Formula	Symmetry	Method	Result
Ba₃Rh₂In₂	No. 57	r2SCAN+rVV10	cell volume (28 atoms) 830.8 Å³
IrSiGe	No. 31	GAM	cell volume V 97.97 Å³; number of formula units Z 2
YGa₃N₄	No. 25	r²SCAN	volume of the conventional unit cell 102.8 Å³; number of formula units Z 1
Cs₂GeBr₆	No. 225	r2SCAN+rVV10	cell volume 1200 Å³; number of formula units Z 4
dhcp cobalt	No. 194	GGA-PBEsol	cell volume V (4 atoms) 41.44 Å³; volume per atom 10.36 Å³
LaScS₂	No. 160	r²SCAN	cell volume V (hexagonal axes) 260.2 Å³; number of formula units Z 3
ZrNi₃Ge₂	No. 194	GGA-PBEsol	cell volume (Z = 2) 162.7 Å³; volume per atom 13.56 Å³
TiRhPtZn	No. 119	GGA-PBEsol	conventional cell volume 112.4 Å³; number of atoms in the cell 8
Pb4Zn3Se7	R3m	PET-OMAD-S (machine-learned potential)	unit cell volume (hexagonal axes) 993.3 Å³; number of atoms in the cell 42
Cr3Si-type V₃Au	-	GGA-PBEsol	unit cell volume 111.2 Å³; number of atoms in the cell 8
FeCu	No. 123	LDA	cell volume V 21.69 Å³; number of atoms in the cell 2
ZrTa₂NbN₄	No. 187	r2SCAN+D3(BJ)	unit-cell volume (8 atoms) 86.43 Å³
Ga₄P₃Sb	No. 38	PET-MAD-S 1.6+D3(BJ) (machine-learned potential)	unit cell volume (16 atoms) 350.6 Å³
copper(I) sulfide	No. 63	r²SCAN	unit cell volume (12 atoms) 194.4 Å³; volume per atom 16.20 Å³
In2Ga3AlN6	P3m1	PET-MAD-S 1.6 (machine-learned potential)	cell volume 150.6 Å³; number of atoms in the cell 12
C₁₈H₁₆N₂O₄	No. 2	HSE06+D3	volume of the unit cell (Z = 1) 380.8 Å³; volume per atom 9.521 Å³